First-principles data

NaGaGeO4 [I-4, tetragonal]
functional: r2SCAN meta-GGA
enthalpy of formation: -1.97 eV/atom

Ta4Au2C3 [P-3m1, trigonal]
functional: r2SCAN meta-GGA
bulk modulus: 246 GPa

Cu2CdGeTe2Se2 [Fmm2], Te vacancy, in the growth that favours it most
functional: r2SCAN+rVV10 with HSE06 band edges
remark: further charges may be stable
defect formation energy at mid-gap: 1.48 eV

B2 YIr [Pm-3m, cubic]
functional: r2SCAN meta-GGA
largest spin magnetic moment in an atom-centered sphere: 0.22 μ_B

LaMgNiZn2 [Imm2, orthorhombic]
functional: r2SCAN meta-GGA
σ_abs/V for a small spherical nanoparticle in water at λ = 400–700 nm: 18 μm²/μm³
σ_abs/V for a small spherical nanoparticle in water at λ = 700–1350 nm: 5.1 μm²/μm³

Ba3CaRuO6 [R-3c, rhombohedral], 99Ru Mössbauer spectrum
functional: r2SCAN meta-GGA
isomer shift at Ru nuclei with respect to a metallic Ru absorber: -0.27 mm/s
Ru quadrupole coupling constant: -1.70 mm/s
electric field gradient (EFG) V_zz at ruthenium nuclei: -21.9 ×10²¹ V/m²
(V_xx − V_yy)/V_zz at the Ru site: 0.00

amorphous tin indium gallium oxide (In/(Sn+In+Ga) = 0.26, Ga/(Sn+In+Ga) = 0.22)
functional: r2SCAN+rVV10
remark: a learned potential made the glass
high-frequency dielectric constant ε_∞: 4.24
static dielectric constant (electronic + ionic): 14.2

amorphous Te0.54S0.39Ge0.07
functional: r2SCAN+rVV10
density: 4.516 g/cm³
Young's modulus E: 17.392 GPa
⟨CN⟩: 2.277
mean bond length ⟨d⟩: 2.530 Å